Simulation summary

At the r2SCAN level, Pd₄Al₃Ge (space group R3) shows a convex hull distance ΔE_hull of 24 meV/atom, an E_coh of 4.66 eV per atom, a DOS at the Fermi level of 0.20 per eV per atom, a band value of the electronic specific heat coefficient of 3.76 mJ/(mol K²) and a theoretical density of 8.25 g/cc.
According to r2SCAN, Zr3Ru2In (space group P4/mmm) has a convex hull distance ΔE_hull of 56 meV/atom, an E_coh of 5.91 eV per atom, a DOS at the Fermi level of 0.42 per eV per atom, a band value of the electronic specific heat coefficient of 5.94 mJ/(mol K²) and a theoretical density of 8.61 g/cc.
At the r2SCAN level, Mg₁₆Al₁₃ (space group R3m) shows a convex hull distance ΔE_hull of 12 meV/atom, an E_coh of 2.56 eV per atom, a DOS at the Fermi level of 0.33 per eV per atom, a band value of the electronic specific heat coefficient of 22.6 mJ/(mol K²) and a theoretical density of 2.16 g/cc.
At the r2SCAN level, NbVMo₁₄ (space group Cmmm) shows a convex hull distance ΔE_hull of 5 meV/atom, an E_coh of 5.67 eV per atom, a DOS at the Fermi level of 0.49 per eV per atom, a band value of the electronic specific heat coefficient of 18.4 mJ/(mol K²) and a theoretical density of 9.89 g/cc.
According to r2SCAN, TbRu2Ge2 (space group I4/mmm) has a convex hull distance ΔE_hull of 0.0 meV/atom, a DOS at the Fermi level of 0.44 per eV per atom, a band value of the electronic specific heat coefficient of 5.15 mJ/(mol K²) and a theoretical density of 9.53 g/cc.
According to r2SCAN, NiRhSn₂ (space group P3̄m1) has a convex hull distance ΔE_hull of 22 meV/atom, an E_coh of 4.49 eV per atom, a DOS at the Fermi level of 0.43 per eV per atom, a band value of the electronic specific heat coefficient of 4.08 mJ/(mol K²), a theoretical density of 9.16 g/cc and a SOC-corrected formation energy of -0.334 eV per atom.
According to r2SCAN, Sr₂ZrPt₇Ge₃ (space group I4̄m2) has a convex hull distance ΔE_hull of 3 meV/atom, an E_coh of 5.61 eV per atom, a DOS at the Fermi level of 0.37 per eV per atom, a band value of the electronic specific heat coefficient of 11.3 mJ/(mol K²), a theoretical density of 12.37 g/cc and a SOC-corrected formation energy of -0.911 eV per atom.
According to r2SCAN, Ni₇IrPt₄ (space group P3̄m1) has a convex hull distance ΔE_hull of 62 meV/atom, an E_coh of 5.24 eV per atom, a DOS at the Fermi level of 0.74 per eV per atom, a band value of the electronic specific heat coefficient of 20.9 mJ/(mol K²), a theoretical density of 14.9 g/cc and a SOC-corrected formation energy of -0.034 eV per atom.
According to r2SCAN, Ta₂Ru₅GaB₂ (space group P4/mbm) has a convex hull distance ΔE_hull of 0.0 meV/atom, an E_coh of 6.85 eV per atom, a DOS at the Fermi level of 0.35 per eV per atom, a band value of the electronic specific heat coefficient of 8.2 mJ/(mol K²), a theoretical density of 12.51 g/cc and a SOC-corrected formation energy of -0.592 eV per atom.
According to r2SCAN, Y₆In₂ON (space group Fm3̄m) has a convex hull distance ΔE_hull of 0.0 meV/atom, an E_coh of 5.10 eV per atom, a DOS at the Fermi level of 0.46 per eV per atom, a band value of the electronic specific heat coefficient of 10.9 mJ/(mol K²) and a theoretical density of 5.99 g/cc.
According to r2SCAN, SrAu₂Si₂ (space group I4/mmm) has a convex hull distance ΔE_hull of 7 meV/atom, an E_coh of 4.12 eV per atom, a DOS at the Fermi level of 0.30 per eV per atom, a band value of the electronic specific heat coefficient of 3.50 mJ/(mol K²), a theoretical density of 9.00 g/cc and a SOC-corrected formation energy of -0.538 eV per atom.
According to r²SCAN+rVV10, MgZnBi (space group C2/m) has a convex hull distance ΔE_hull of 131 meV/atom, an E_coh of 2.06 eV per atom, a DOS at the Fermi level of 0.19 per eV per atom, a band value of the electronic specific heat coefficient of 1.35 mJ/(mol K²), a theoretical density of 6.65 g/cc and a SOC-corrected formation energy of -0.023 eV per atom.
According to r2SCAN, Mg₈Ni₂Pd (space group C2/m) has a convex hull distance ΔE_hull of 66 meV/atom, an E_coh of 2.62 eV per atom, a DOS at the Fermi level of 0.39 per eV per atom, a band value of the electronic specific heat coefficient of 10.1 mJ/(mol K²) and a theoretical density of 3.61 g/cc.
At the r²SCAN+rVV10 level, Sn2SbSe3 (space group Immm) shows a convex hull distance ΔE_hull of 133 meV/atom, an E_coh of 3.24 eV per atom, a DOS at the Fermi level of 0.32 per eV per atom, a band value of the electronic specific heat coefficient of 4.44 mJ/(mol K²), a theoretical density of 6.21 g/cc and a SOC-corrected formation energy of -0.262 eV per atom.
At the r2SCAN level, ZrNiAl₂ (space group Cmcm) shows a convex hull distance ΔE_hull of 5 meV/atom, an E_coh of 5.05 eV per atom, a DOS at the Fermi level of 0.36 per eV per atom, a band value of the electronic specific heat coefficient of 3.40 mJ/(mol K²) and a theoretical density of 5.41 g/cc.
According to r2SCAN, Ti₅Co (space group P6₃/mmc) has a convex hull distance ΔE_hull of 100 meV/atom, an E_coh of 4.73 eV per atom, a DOS at the Fermi level of 1.15 per eV per atom, a band value of the electronic specific heat coefficient of 16.32 mJ/(mol K²) and a theoretical density of 5.18 g/cc.